Q: What does DFT (PBEsol) give for Hf2InKO6 (space group P4/mmm)?
A: The volume of the unit cell (Z = 1) is 134.5 Å³ and the volume per atom is 13.45 Å³.

Task: estimate the DFT-LDA result for RuLi4O4 (space group I4/m).
Answer: cell volume 177.6 Å³, number of formula units Z 2 and volume per atom 9.864 Å³

Q: What does r2SCAN meta-GGA give for UFe4Al8 (space group I4/mmm)?
A: The unit-cell volume (Z = 2) is 382.5 Å³.

Q: What does r2SCAN+U give for Fe2GeO4 (space group Fd-3m)?
A: The cell volume is 600.3 Å³ and the number of atoms in the cell is 56.

Q: What does r2SCAN meta-GGA give for HfRbCsO3 (space group P21/m)?
A: The cell volume V is 245.4 Å³ and the number of formula units Z is 2.

Task: estimate the PET-OMAD-S (machine-learned potential) result for PbSiGe2 (space group R3m).
Answer: volume of the unit cell (hexagonal axes, 12 atoms) 313.0 Å³

Task: estimate the WC result for zinc-blende CdS (space group F-43m).
Answer: conventional cell volume (8 atoms) 198.0 Å³

Task: estimate the PET-OMat-S (machine-learned potential) result for SrMnAlIn2 (space group P4/mmm) (remark: not the ground state).
Answer: volume of the unit cell 121.3 Å³, number of formula units Z 1 and volume per atom 24.27 Å³